Crystal, Symmetry, Method, Plasma energy ħω_p [eV], RMS Fermi velocity [×10⁵ m/s], ρ·λ [×10⁻¹⁶ Ω m²], "ω_p,min [eV]", Largest principal value of ω_p [eV], Product of resistivity and electron mean free path along the most favourable axis [×10⁻¹⁶ Ω m²]
Mo4Nb5, I4/mmm, r2SCAN meta-GGA, 6.73, 6.99, 8.07, 6.19, 7.69, 6.21
Ni4MgCa2P3, P-4m2, r2SCAN meta-GGA, 3.91, 4.06, 13.6, 3.86, 3.94, 12.7
Sn4Au2Pd, C2/m, r2SCAN meta-GGA, 6.13, 9.86, 13.7, 4.74, 7.24, 10.5
LaCaBa, P4/nmm, r2SCAN meta-GGA, 1.86, 2.57, 39.3, 0.93, 2.19, 28.6
Ti3Rh2Zn3, P-62m, r2SCAN meta-GGA, 3.12, 3.17, 17.3, 2.78, 3.70, 14.0
PtAgBi6, R-3, r²SCAN+rVV10, 4.57, 7.46, 18.7, 4.56, 4.59, 18.5
Ga2MnTa6, P-62m, r2SCAN meta-GGA, 3.86, 4.33, 14.7, 2.21, 5.91, 6.27
NbRuTe2, P21/c, r²SCAN+rVV10, 1.75, 1.85, 32.3, 1.27, 2.02, 25.7
SnLa3, I4/mmm, r2SCAN meta-GGA, 3.79, 4.14, 15.3, 3.41, 3.96, 13.7
Sc4PN2, Cmcm, r2SCAN meta-GGA, 2.52, 3.05, 25.0, 2.09, 2.71, 21.7
Y6MgCu2, Immm, r2SCAN meta-GGA, 1.55, 1.71, 37.6, 1.29, 1.78, 28.8
Y5AsSe5, C2/m, r²SCAN+rVV10, 3.63, 6.85, 26.4, 3.11, 4.04, 22.0
NbTi2Si2, P4/mbm, r2SCAN meta-GGA, 3.43, 3.92, 17.4, 3.20, 3.84, 13.3
MgPt5Ga, P4/mmm, r2SCAN meta-GGA, 5.63, 4.96, 9.08, 5.61, 5.66, 8.50
AgPt4, R-3m, r2SCAN meta-GGA, 6.62, 4.52, 6.06, 4.65, 7.41, 4.84
Pt3La6Te, P2_1/m, r2SCAN meta-GGA, 1.56, 1.79, 39.4, 1.18, 1.80, 30.9